DFT results

compound	symmetry	method	remark	result
Ir2Ge3	P63/mmc, #194	DFT (r2SCAN)	-	total magnetic moment 0.00 μB/formula unit
AlSeI	Pnma, #62	r2SCAN+rVV10	-	magnetic moment per formula unit 0.00 μB
TlLuO2	P63/mmc	r2SCANh	-	magnetic moment per formula unit 0.00 μB
LiPrS2	R-3m, #166	DFT (r2SCAN)	4f moments left out	net moment 0.00 μB/formula unit
PdNi2	C2/c	vdW-DF	another spin order may be lower	total magnetic moment per formula unit 1.67 μB
NaCa2Ni2O6	C2/c, #15	r2SCAN+U	-	total magnetic moment per formula unit 0.00 μB
UPS	P4/nmm, #129	DFT (r2SCAN)	-	total spin moment 2.32 μB per formula unit
Fe2TiO5	Cmcm, #63	PBE+U	-	total spin moment 0.00 μB per formula unit
Ti3FeCo2	P4/mmm	DFT (r2SCAN)	-	total spin moment 1.82 μB/formula unit
half-Heusler LiCdAs	F-43m, #216	DFT (r2SCAN)	-	net magnetic moment 0.00 μB per formula unit
W2Ru7Co	P3m1, #156	hybrid DFT (HSE06)	doubtful: the cells may be in different spin or electronic states, so their differences needn't come from the stated change; another spin order may be lower	total spin moment per formula unit 1.35 μB
antiperovskite Fe3CuN	-	DFT (r2SCAN)	-	total moment μ_tot 7.98 μB per formula unit
GdPd2O4	I41/a, #88	DFT (r2SCAN)	-	total moment μ_tot 0.00 μB per formula unit
Cr47C48S	P-62m, #189	DFT (PBEsol)	-	total spin moment 0.00 μB/formula unit
pyrochlore Cd2Ir2O7	-	DFT (r2SCAN)	the magnetic order is undecided	net moment 0.89 μB/formula unit
MnCdS2	P-4m2	DFT (r2SCAN)	not the ground state	total magnetic moment 5.0 μB/formula unit
LaCu2	P6/mmm, #191	DFT (r2SCAN)	-	net moment 0.00 μB/formula unit
CdCrF6	R-3	r2SCAN+U	-	total spin moment 2.0 μB/formula unit
NaLiTe	Pnma, #62	r2SCAN+rVV10	-	total magnetic moment 0.00 μB per formula unit
TiNbO4	P-4m2	DFT (r2SCAN)	another spin order may be lower	magnetic moment 1.00 μB/formula unit
Ca2PtO4	Cmmm, #65	hybrid DFT (HSE06)	-	net moment m per formula unit 0.00 Bohr magnetons
RbKBa2F6	P21/m, #11	DFT (r2SCAN)	-	magnetic moment 0.00 μB/formula unit
CrHfCN	I-4m2, #119	r2SCAN+rVV10	another spin order may be lower	total spin moment 2.64 μB/formula unit
Ti3W	P21/m, #11	DFT (r2SCAN)	-	total moment μ_tot 0.00 μB per formula unit